Calculated properties

Mn4CN in Fdd2 was studied in r²SCAN, where its average nearest-neighbor distance around C (CN = 6) equals 1.972 Å.